{"formula": "tetragonal Cu2AlBSe4", "sg": "I-4", "xc": "DFT-r2SCAN", "lowest zone-centre optic mode frequency (negative when imaginary) [cm^-1]": 69.25, "mean clamped-ion dielectric constant": 7.835, "directionally averaged long-wavelength refractive index": 2.799}